Simulation summary

crystal & symmetry & theory & remark & result \\
\hline
SrPd$_2$GaP & I4mm, no. 107 & r2SCAN & - & unit-cell volume 188.6 Å³; number of atoms in the cell 10 \\
BeZn$_2$O$_3$ & Cmc2$_1$, no. 36 & PBEsol & - & unit-cell volume (Z = 4) 235.7 Å³; volume per atom 9.822 Å³ \\
AuBiCl$_4$ & Cmmm, no. 65 & PBE+D3(BJ) & - & unit-cell volume 345.2 Å³; number of formula units Z 2; volume per atom 28.77 Å³ \\
Ho2O2(CN2) & P-3m1 & r2SCAN & - & unit-cell volume (7 atoms) 95.27 Å³ \\
LiAlGe6 & P-1 & r2SCAN+rVV10 & - & unit-cell volume 335.7 Å³; number of formula units Z 2 \\
Ca2Si5N8 & Cc & r2SCAN+rVV10 & - & unit-cell volume 717.0 Å³; number of formula units Z 4; volume per atom 11.95 Å³ \\
Ge$_2$Sn$_2$S$_3$Se & R3m, no. 160 & PET-OMAD-S (machine-learned potential) & - & unit-cell volume (hexagonal axes) 530.6 Å³; number of formula units Z 3 \\
HfSiC$_2$ & P6$_3$mc, no. 186 & LDA & - & unit-cell volume 102.4 Å³; number of atoms in the cell 8 \\
cubic Laves phase YNi$_2$ & - & r2SCAN & - & unit-cell volume (Z = 8) 361.2 Å³; volume per atom 15.05 Å³ \\
BeHgMnSe$_3$ & Imm2, no. 44 & r2SCAN & not the ground state & unit-cell volume (Z = 2) 283.9 Å³ \\
La$_5$Al$_2$Se$_2$ & Cmce, no. 64 & r2SCAN+rVV10 & - & unit-cell volume (36 atoms) 1042 Å³ \\
La3Mn4Ni9B2 & P6/mmm & PBE & - & unit-cell volume 256.7 Å³; number of formula units Z 1 \\
ordered Ta$_{1.5}$Nb$_{2.5}$W$_3$ & Amm2, no. 38 & PBEsol & doubtful: it relaxed to a cell whose proportions differ from the given one's by over 8% & unit-cell volume 464.8 Å³; number of atoms in the cell 28 \\
Sn$_2$Pb$_3$SSe$_4$ & Cm, no. 8 & LDA & - & unit-cell volume (20 atoms) 533.5 Å³; volume per atom 26.68 Å³ \\
C5Si3 & Cm & PBEsol & - & unit-cell volume 146.4 Å³; number of formula units Z 2; volume per atom 9.148 Å³ \\
CaNb2O6 & P-31m & r2SCAN & - & unit-cell volume (Z = 1) 119.4 Å³ \\
CsCl-type CrFe & - & PBE & - & unit-cell volume (2 atoms) 22.54 Å³ \\
Al$_2$TeSe$_2$ & P1, no. 1 & PET-OMat-S (machine-learned potential) & - & unit-cell volume (10 atoms) 285.6 Å³ \\
Cs$_2$CoCrS$_4$ & Fddd, no. 70 & r2SCAN+rVV10 & - & unit-cell volume 1811 Å³; number of atoms in the cell 64 \\
SrPbO$_3$ & Pm$\bar{3}$m, no. 221 & r2SCAN+rVV10 & - & unit-cell volume 74.96 Å³; number of atoms in the cell 5 \\
Lu$_2$PtB$_3$C$_3$Bi & R3, no. 146 & r2SCAN & - & unit-cell volume (hexagonal axes) 454.2 Å³; number of atoms in the cell 30; volume per atom 15.14 Å³ \\
MnSb2Se5 & P1 & r2SCAN+rVV10 & - & unit-cell volume 1643 Å³; number of formula units Z 8; volume per atom 25.67 Å³ \\
Hf2Nb2In & I4/mmm & r2SCAN & - & unit-cell volume 202.7 Å³; number of atoms in the cell 10 \\
Ba2SO5 & C2 & MACE-MPA-0 (machine-learned potential) & - & unit-cell volume (16 atoms) 298.2 Å³ \\
RbKBaSrCl$_6$ & R3, no. 146 & PBEsol & - & unit-cell volume (hexagonal axes) 1047 Å³; number of formula units Z 3 \\
Sc2TeSe & R-3m & r2SCAN-L & - & unit-cell volume (hexagonal axes) 273.7 Å³; number of formula units Z 3 \\
TiSe & P$\bar{6}$m2, no. 187 & MS1 & - & unit-cell volume (Z = 1) 34.17 Å³ \\
Ra$_2$AgO$_3$ & P4$_2$/mmc, no. 131 & r2SCAN & - & unit-cell volume (Z = 2) 238.8 Å³ \\
CuCoAl2 & I4/mmm & PBEsol & - & unit-cell volume (Z = 4) 193.6 Å³; volume per atom 12.10 Å³ \\
LiIrAs$_2$O$_6$ & R3, no. 146 & LDA & doubtful: it relaxed to a cell whose proportions differ from the given one's by over 8% & unit-cell volume (hexagonal axes, Z = 3) 326.6 Å³ \\
RuCoP$_3$ & P$\bar{4}$c2, no. 116 & PBE & - & unit-cell volume (20 atoms) 272.2 Å³; volume per atom 13.61 Å³ \\
GaAlAsP & Cm, no. 8 & r2SCAN & - & unit-cell volume 517.9 Å³; number of atoms in the cell 24 \\